We ran r2SCAN+D3(BJ) on hexagonal WMo$_2$Se$_6$ (P$\bar{6}$m2) and found that its atomic volume is 21.1 Å3/atom.
When B2 NiTi (Pm-3m) is calculated with r2SCAN, the average DOS within approximately ±0.2 eV of the Fermi level is 1.260 states/eV per atom and the mean Fermi velocity ⟨v$_F$⟩ is 3.616 10⁵ m/s.
We ran r2SCAN+rVV10 on Ni(111) on top of Ti-terminated tetragonal perovskite-type PbTiO$_3$(100) and found that its equilibrium interfacial distance d$_0$ is 1.99 angstrom.
When rhombohedral Ti$_2$In$_2$N (R$\bar{3}$m) is calculated with PBEsol, the lowest optical-branch frequency at the BZ center (negative for an imaginary mode) is 54.96 cm⁻¹.
We ran r2SCAN on orthorhombic ScZnAlSn (Pmmm) and found that its Fermi-level density of states g(E$_F$) in the presence of SOC is 0.38 per eV per atom.
We ran r2SCAN with HSE06 band edges on F vacancy in alpha-KHF2 (I4/mcm) (in the growth that favours it most) and found that its formation energy E$_f$ of the defect with charge +1 for a Fermi level at the top of the valence band is -3.99 eV, its formation energy E$_f$ of the defect with charge 0 for a Fermi level at the top of the valence band is 3.40 eV and its formation energy E$_f$ of the defect with charge -1 for a Fermi level at the top of the valence band is 9.56 eV.
We ran HSE06 on trigonal Ti$_6$Sc$_2$N (P$\bar{3}$m1) and found that its calculated VBM–CBM gap is 0.00 eV.
We ran r2SCAN with HSE06 band edges on Ag vacancy in Ag2SiO3 (P212121) (site 4a at 0.02 0.09 0.28, in equilibrium with the phases into which the crystal would decompose) (remark: further charges may be stable) and found that its formation energy E$_f$ of the defect with charge 0 for a Fermi level at the top of the valence band is 1.01 eV and its formation energy E$_f$ of the defect with charge -1 for a Fermi level at the top of the valence band is 1.76 eV.
We ran r2SCAN+rVV10 on I41/amd YSi2(001) on Fm-3m Au(100) and found that its ideal work of separation is 2.73 J/m^2, its shortest distance across the interface is 2.34 angstrom and its contact potential difference Φ(film) − Φ(substrate) is -0.605 eV.
We ran r2SCAN with HSE06 band edges on the ScSb/Si(110) metal-semiconductor junction (remark: this method failed its lab check) and found that its barrier height Φ$_{Bn}$ is 0.42 eV and its barrier height Φ$_{Bp}$ is 0.70 eV.
We ran r2SCAN on Hf2Rh4Pt2B (I4/mmm) and found that its EFG asymmetry parameter η at the Hf site is 0.00 and its electric field gradient (EFG) V$_{zz}$ at rhodium nuclei is 2.52 ×10²¹ V/m².
We ran r2SCAN+rVV10 on beta-AgI (P6$_3$mc) and found that its bulk modulus B$_0$ is 32 GPa. Experimentally, it has a bulk modulus of 24 GPa (B4, 295 K).